According to PET-OMAD-S (machine-learned potential), CaIrO3-type magnesium metasilicate has a cell volume of 163.8 Å³, a number of atoms in the cell of 20 and a volume per atom of 8.188 Å³.

According to DFT (PBEsol), HfZr2TiS4O4 [C2] has a cell volume (24 atoms) of 418.6 Å³.

According to DFT (PBEsol), In2AlAs3 [I-4m2, No. 119] has a cell volume (12 atoms) of 315.8 Å³.

At the DFT-LDA level, Au2ClBr [P3m1] shows a cell volume of 92.39 Å³, a number of atoms in the cell of 4 and a volume per atom of 23.10 Å³.